Calculated properties

| Compound | Space group | Functional | Result |
|---|---|---|---|
| TmPd4In3 | P4/mmm | PBE | cell volume 149.0 Å³; number of formula units Z 1 |
| orthorhombic Rb3KNa2Li2Te4 | Fmm2, orthorhombic | r2SCAN | volume of the unit cell (48 atoms) 1662 Å³ |
| orthorhombic ZnAlPSe | Pmn21, orthorhombic | r2SCAN | unit cell volume 351.2 Å³; number of atoms in the cell 16 |
| orthorhombic Rb2TeBr3Cl3 | Fmm2, orthorhombic | LDA | cell volume 1053 Å³; number of atoms in the cell 36 |
| Y2SiCl2 | R-3m | r2SCAN+D4 | unit cell volume (hexagonal axes, Z = 3) 397.7 Å³ |
| tetragonal Zr6AuAg | I4/mmm, tetragonal | r2SCAN | unit cell volume 345.1 Å³; number of formula units Z 2 |
| tetragonal carbon disulfide | P42/mnm, tetragonal | optPBE-vdW | volume of the conventional unit cell 169.2 Å³; number of formula units Z 2 |
| S6O18 | R-3 | r2SCAN+D4 | cell volume V (hexagonal axes) 1041 Å³; number of atoms in the cell 72; volume per atom 14.46 Å³ |
| cadmium telluride | - | PBE+D4 | unit cell volume (8 atoms) 281.2 Å³ |
| tetragonal NdFe2Si2 | I4/mmm, tetragonal | r2SCAN | unit-cell volume (Z = 2) 164.9 Å³; volume per atom 16.49 Å³ |
| rhombohedral BiSb3S3Te3 | R3m, rhombohedral | PET-OMat-S+D3(BJ) (machine-learned potential) | cell volume (hexagonal axes) 846.6 Å³; number of atoms in the cell 30; volume per atom 28.22 Å³ |
| rhombohedral Li4BeN2 | R-3m, rhombohedral | r2SCAN | unit cell volume (hexagonal axes, Z = 3) 194.0 Å³; volume per atom 9.240 Å³ |